Compound & Symmetry & Method & Remark & Result \\
\hline
CSc2 & Cmcm & DFT (r2SCAN) & elastically unstable & stiffness matrix element C11 205 GPa; stiffness matrix element C12 21.1 GPa; stiffness matrix element C13 37.3 GPa; stiffness matrix element C22 101 GPa; stiffness matrix element C23 52.2 GPa; stiffness matrix element C33 191 GPa \\
CaZnIn & Pnma & DFT (r2SCAN) & - & stiffness matrix element C11 84.4 GPa; stiffness matrix element C12 19.1 GPa; stiffness matrix element C13 23.4 GPa; stiffness matrix element C22 105 GPa; stiffness matrix element C23 38.8 GPa; stiffness matrix element C33 94.7 GPa \\
BaCaGa4 & Imm2 & DFT (r2SCAN) & - & stiffness matrix element C44 33.3 GPa; stiffness matrix element C55 45.3 GPa; stiffness matrix element C66 37.8 GPa \\
Fe3Pt7 & C2/m & DFT (r2SCAN) & - & stiffness matrix element C46 1.9 GPa \\
Y6Au2Se3S & C2/m & DFT (r2SCAN) & - & stiffness matrix element C44 73.7 GPa; stiffness matrix element C55 36.1 GPa; stiffness matrix element C66 26.4 GPa; stiffness matrix element C15 20.4 GPa; stiffness matrix element C25 -15.6 GPa; stiffness matrix element C35 -13.5 GPa \\
O4SrW & P21/c & DFT (r2SCAN) & - & stiffness matrix element C44 23.0 GPa; stiffness matrix element C55 12.0 GPa; stiffness matrix element C66 17.6 GPa; stiffness matrix element C15 4.2 GPa; stiffness matrix element C25 -2.0 GPa; stiffness matrix element C35 0.9 GPa \\
Ta5NbRu6 & Immm & DFT (r2SCAN) & - & stiffness matrix element C44 94.4 GPa; stiffness matrix element C55 113 GPa; stiffness matrix element C66 90.9 GPa \\